{"formula": "cubic YSe(100) contact to cubic GaSb(100)", "xc": "r2SCAN+rVV10 with HSE06 band edges", "remark": "this method failed a lab check: a barrier's change between two metals on one substrate", "electron injection barrier [eV]": 0.669, "hole injection barrier [eV]": -0.0544}
{"formula": "tetragonal WSi2(001) contact to orthorhombic SrGa2Te4(010)", "xc": "r2SCAN+rVV10 with HSE06 band edges", "remark": "this method failed a lab check: a barrier's change between two metals on one substrate", "electron injection barrier [eV]": 0.12, "hole injection barrier [eV]": 0.72}
{"formula": "fcc Pt(111) contact to monoclinic PbTi3O7(001)", "xc": "r2SCAN+rVV10 with HSE06 band edges", "remark": "this method failed a lab check: a barrier's change between two metals on one substrate", "electron injection barrier [eV]": 1.52, "hole injection barrier [eV]": 1.76}
{"formula": "α-Pt2Si(100) contact to GaSe(0001) [P63/mmc]", "xc": "r2SCAN+rVV10 with HSE06 band edges", "remark": "this method failed a lab check: a barrier's change between two metals on one substrate", "electron injection barrier [eV]": 0.69, "hole injection barrier [eV]": 1.11}